Simulation summary

r²SCAN+rVV10 gives Fm-3m Pt(111) on Pm-3n Nb3Au(111) an interface separation energy of 5.26 J m⁻², a shortest interatomic distance across the interface of 2.54 angstrom and a contact potential across the interface of 1.87 eV. r²SCAN+rVV10 predicts that cubic PbTe(110) on top of perovskite KMgH3(110) has an interface separation energy of 0.556 J m⁻², a shortest interatomic distance across the interface of 2.24 angstrom and an interface dipole Δ of 0.694 eV. r²SCAN+rVV10 gives trigonal BaZnO2(01-12) on top of tetragonal AlInAs2(100) [zincblende (110)] an interface separation energy of 1.81 J m⁻², a shortest interatomic distance across the interface of 1.76 angstrom and an interface dipole Δ of -1.34 eV. r²SCAN+rVV10 predicts that orthorhombic Au2O3(010) on top of orthorhombic FeSe2(001) has an interface separation energy of 1.93 J m⁻², a shortest interatomic distance across the interface of 1.77 angstrom and an interface dipole Δ of 1.45 eV. r²SCAN+rVV10 predicts that cubic SrCl2(111) on top of orthorhombic PdP2O6(210) has an interface separation energy of 1.16 J m⁻², a shortest interatomic distance across the interface of 2.26 angstrom and an interface dipole Δ of -1.36 eV. r²SCAN+rVV10 gives Pmn21 Cu3AsS4(010) on Fm-3m Li2Se(111) an interface separation energy of 0.337 J m⁻², a shortest interatomic distance across the interface of 2.50 angstrom and an interface dipole Δ of 0.373 eV. r²SCAN+rVV10 predicts that Pa-3 PdSb2(111) on R-3m B6O(0001) (remark: this method failed a lab check: work of separation) has an interface separation energy of 2.83 J m⁻². r²SCAN+rVV10 gives hexagonal InGaO3(0001) on top of rhombohedral CuAlO2(11-20), coincidence cell 2 an interface separation energy of 1.39 J m⁻², a shortest interatomic distance across the interface of 1.75 angstrom and an interface dipole Δ of 0.344 eV.